Simulation summary

Task: estimate the r2SCAN result for the (112) surface plane of La5Si3O (space group I4/mcm, #140).
Answer: surface energy σ 0.86 J m⁻²

Q: What does r2SCAN give for the (001) surface plane of Ag5Al3 (space group Amm2, #38)?
A: The surface energy σ is 0.76 J m⁻².

Task: estimate the r2SCAN+rVV10 result for the (22-1) surface plane of VSe2I2 (space group C2/m, #12).
Answer: surface energy σ 0.22 J m⁻²

Q: What does r2SCAN+rVV10 give for the (01-12) surface of La2TeS2 (space group P-3m1)?
A: The surface energy σ is 0.69 J m⁻².

Task: estimate the r2SCAN+rVV10 result for the (11-23) surface plane of hcp Tl.
Answer: surface energy σ 0.56 J m⁻²
In the lab, Tl (phase not stated) shows a mean surface energy of 0.56 J/m² (553 K).

Q: What does r2SCAN give for the (100) surface plane of zinc-blende CuCl (top layer half a layer of Cu, then Cl)?
A: The surface energy σ is 0.11 J m⁻².

Task: estimate the r2SCAN result for the (01-1) surface plane of K4SnO4 (space group P-1, #2).
Answer: surface energy σ 0.38 J m⁻²

Task: estimate the r2SCAN result for the (023) surface of TaZnAl (space group Cmcm).
Answer: surface energy σ 2.29 J m⁻²

Q: What does r2SCAN give for the (10-11) surface plane of ZrCo6Ge6 (space group P6/mmm, #191) (spin-unpolarized)?
A: The surface energy σ is 1.66 J m⁻².

Q: What does r2SCAN give for the (100) surface plane of L10 VPt (top layer half a layer of Pt, then V)?
A: The surface energy σ is 2.60 J m⁻².

Task: estimate the r2SCAN result for the (411) surface plane of ordered PtIn1.5Al0.5 (space group Ibam, #72).
Answer: surface energy σ 0.99 J m⁻²

Task: estimate the r2SCAN result for the (110) surface plane of Fe5Pt (space group Cmmm, #65) (top layer half a layer of Fe, then Fe and Fe).
Answer: surface energy σ 2.47 J m⁻²

Task: estimate the r2SCAN result for the (103) surface plane of LaPd2Ge2 (space group I4/mmm, #139) (top layer Pd, then Ge).
Answer: surface energy σ 0.99 J m⁻²

Task: estimate the r2SCAN result for the (10-10) surface plane of Ti3RhC2 (space group P63/mmc, #194).
Answer: surface energy σ 2.14 J m⁻²

Q: What does r2SCAN give for the (001) surface plane of EuSi6 (space group Cmcm, #63) (top layer half a layer of Eu, then Si)?
A: The surface energy σ is 0.76 J m⁻².

Q: What does WC give for the (010) surface plane of GdSn2 (space group Cmcm, #63) (8.1-Å-thick slab) (remark: doubtful: it includes the strain energy of another functional's geometry)?
A: The surface energy σ is 1.05 J m⁻².

Task: estimate the HSE06 result for the (100) surface of Ag2GaBS4 (space group I-4) (8.2 Å film).
Answer: surface energy σ 0.59 J m⁻²

Q: What does r2SCAN give for the (10-14) surface plane of NdPaC2 (space group R-3m, #166)?
A: The surface energy σ is 0.95 J m⁻².

Q: What does r2SCAN give for the (102) surface plane of TiO2 (space group P42/nmc, #137)?
A: The surface energy σ is 0.64 J m⁻².
When TiO2 (rutile, P42/mnm) is measured, the mean surface energy is 2.2 J/m² (calorimetry).

Q: What does r2SCAN+rVV10 give for the (001) surface plane of tetragonal CsPb2Cl5?
A: The surface energy σ is 0.25 J m⁻².

Task: estimate the r2SCAN result for the (100) surface plane of Nb3Cr3N (space group Fd-3m, #227) (top layer half a layer of Cr2N2, then 2 Cr).
Answer: surface energy σ 2.73 J m⁻²

Q: What does r2SCAN give for the (110) surface plane of KBiO2 (space group C2/c, #15)?
A: The surface energy σ is 0.30 J m⁻².

Q: What does r2SCAN give for the (114) surface plane of Sr8Bi4H2O (space group I4/mmm, #139)?
A: The surface energy σ is 0.58 J m⁻².

Q: What does r2SCAN+U give for the (001) surface plane of LiWP2O7 (space group C2, #5)?
A: The surface energy σ is 1.14 J m⁻².

Q: What does r2SCAN give for the (221) surface plane of Fe3Co5 (space group Cmmm, #65)?
A: The surface energy σ is 2.55 J m⁻².

Task: estimate the r2SCAN+rVV10 result for the (110) surface plane of sulvanite-type Cu3TaTe4 (top layer half a layer of Cu2Te2, then CuTaTe2).
Answer: surface energy σ 0.71 J m⁻²

Task: estimate the r2SCAN result for the (210) surface plane of inverse Heusler Fe2CoAl.
Answer: surface energy σ 2.33 J m⁻²

Task: estimate the r2SCAN result for the (113) surface plane of Mn6RhPt (space group P4/mmm, #123).
Answer: surface energy σ 1.83 J m⁻²

Task: estimate the MS-PBEl result for the (101) surface plane of Hf4IrAs (space group P4/mcc, #124) (6.3-Å-thick slab) (remark: doubtful: it includes the strain energy of another functional's geometry).
Answer: surface energy σ 1.85 J m⁻²

Q: What does r2SCAN+rVV10 give for the (150) surface plane of Sr2MgP2 (space group Cmc21, #36)?
A: The surface energy σ is 0.94 J m⁻².

Task: estimate the r2SCAN result for the (010) surface of KAgTa2Si4O14 (space group Pc).
Answer: surface energy σ 1.11 J m⁻²

Q: What does r2SCAN give for the (0001) surface plane of calcium-intercalated graphite (CaC6) (top layer half a layer of Ca, then 6 C)?
A: The surface energy σ is 0.67 J m⁻².